Computed values

* orthorhombic Mn4FeCl10 [Pnnm]: r2SCAN meta-GGA unit cell volume (Z = 2) 654.0 Å³, volume per atom 21.80 Å³
* CaMgB4O8 [C2]: r2SCAN meta-GGA unit cell volume 287.8 Å³, number of formula units Z 2, volume per atom 10.28 Å³
* CuSn2ZnO4 [P4mm]: rVV10 unit cell volume 122.8 Å³, number of atoms in the cell 8, volume per atom 15.35 Å³
* cubic TaSn [P213]: PET-OMAD-S (machine-learned potential) unit cell volume (8 atoms) 156.0 Å³
* epsilon-elemental iron: DFT (PBEsol) unit cell volume (2 atoms) 19.59 Å³
* monoclinic Cu4Al [C2/m]: EAM (force field) unit cell volume (10 atoms) 128.9 Å³
* hexagonal Ho6RhSb2 [P-62m]: r²SCAN+rVV10 unit cell volume 235.0 Å³, number of formula units Z 1
* tetragonal PdAu2Zn [I4/mmm]: r2SCAN meta-GGA unit cell volume 255.0 Å³, number of atoms in the cell 16
* hexagonal MoIr [P-6m2]: DFT (PBEsol) unit cell volume (2 atoms) 29.01 Å³, volume per atom 14.51 Å³
* Ca5RhPd4 [P4/mmm]: r²SCAN+rVV10 unit cell volume (10 atoms) 206.4 Å³
* VMoGeSi3 [Amm2]: WC unit cell volume 161.0 Å³, number of formula units Z 2
* monoclinic SnGe2SSeTe [Cm]: optB88-vdW unit cell volume (Z = 4) 659.6 Å³
* orthorhombic Na2Mg2NiGa [Fmmm]: DFT (PBE) unit cell volume 1020 Å³, number of formula units Z 8
* monoclinic SnGe5Se6 [Pm]: PET-OMat-S (machine-learned potential) unit cell volume 297.6 Å³, number of formula units Z 1
* rhombohedral gallium monophosphide [R-3m]: PBE+D3(BJ) unit cell volume (hexagonal axes) 248.6 Å³, number of atoms in the cell 12
* PtNiAl4 [I422]: DFT (PBE) unit cell volume (12 atoms) 183.4 Å³, volume per atom 15.28 Å³
* monoclinic Na3LiZr2O6 [C2/m]: r2SCAN meta-GGA unit cell volume 286.1 Å³, number of atoms in the cell 24
* tetragonal Mg2SnSe4 [P4122]: r²SCAN+rVV10 unit cell volume (Z = 4) 695.0 Å³, volume per atom 24.82 Å³
* BaAg3Sn2 [C2/m]: r2SCAN meta-GGA unit cell volume (Z = 4) 622.3 Å³, volume per atom 25.93 Å³
* tetragonal Pb2MnNSb [P4/mmm]: PET-OMat-S (machine-learned potential) (remark: not the ground state) unit cell volume (5 atoms) 117.5 Å³
* tetragonal KHfON [P4/nmm]: r2SCAN meta-GGA unit cell volume (8 atoms) 137.2 Å³
* orthorhombic Sr2ScNbO6 [Amm2]: DFT-LDA unit cell volume 257.7 Å³, number of formula units Z 2, volume per atom 12.89 Å³
* HfTi2N4 [R-3m]: r2SCAN meta-GGA unit cell volume (hexagonal axes) 286.9 Å³, number of atoms in the cell 21
* CsGaSe3 [P21/c]: r²SCAN+rVV10 unit cell volume 634.0 Å³, number of atoms in the cell 20